DFT results

| Formula | Symmetry | Theory | Result |
|---|---|---|---|
| ScAlN2 | R-3m | rVV10 | volume of the conventional unit cell (hexagonal axes) 122.1 Å³; number of formula units Z 3 |
| Ba$_{2}$HfSe$_{4}$ | I4/mmm | DFT-HSE06 | volume of the conventional unit cell (14 atoms) 436.8 Å³; volume per atom 31.20 Å³ |
| Bi$_{4}$(P$_{2}$Se$_{6}$)$_{3}$ | P-1 | r²SCAN+rVV10 | volume of the conventional unit cell 1487 Å³; number of atoms in the cell 56 |
| Ag$_{2}$HgGeSe$_{4}$ | I-4 | r²SCAN+rVV10 | volume of the conventional unit cell 418.6 Å³; number of atoms in the cell 16 |
| HfZrGe2As2 | P4mm | optPBE-vdW | volume of the conventional unit cell 115.4 Å³; number of atoms in the cell 6; volume per atom 19.23 Å³ |
| Pb3CdS4 | Pm-3m | r²SCAN+rVV10 | volume of the conventional unit cell (Z = 1) 198.0 Å³ |
| Zn$_{4}$HgSeTe$_{4}$ | I-4 | DFT-HSE06 | volume of the conventional unit cell 576.7 Å³; number of formula units Z 2; volume per atom 28.83 Å³ |
| K$_{6}$P$_{6}$O$_{18}$·3H$_{2}$O | P2$_{1}$/m | DFT-r2SCAN | volume of the conventional unit cell (Z = 2) 1036 Å³ |
| SrMg2H6 | P4/mmm | DFT-r2SCAN | volume of the conventional unit cell 114.2 Å³; number of atoms in the cell 9 |
| C$_{6}$H$_{8}$N$_{2}$O$_{2}$ | P2$_{1}$/c | r²SCAN+D4 | volume of the conventional unit cell (Z = 2) 306.0 Å³ |
| Cd3Sb2O8 | C2/m | DFT-r2SCAN | volume of the conventional unit cell 355.9 Å³; number of atoms in the cell 26 |
| ZrSHCl | R3m | rVV10 | volume of the conventional unit cell (hexagonal axes) 207.6 Å³; number of formula units Z 3 |
| Ba2TlNbO6 | I4/m | DFT-HSE06 | volume of the conventional unit cell (20 atoms) 295.6 Å³ |
| AlBr$_{3}$ | P2$_{1}$/c | optB86b-vdW | volume of the conventional unit cell (Z = 4) 514.7 Å³ |
| SbAlI6 | C2/m | vdW-DF-C09 | volume of the conventional unit cell 1286 Å³; number of atoms in the cell 32 |
| CBrF$_{3}$ | Cmc2$_{1}$ | SevenNet-l3i5+D3(BJ) (machine-learned potential) | volume of the conventional unit cell (20 atoms) 365.8 Å³ |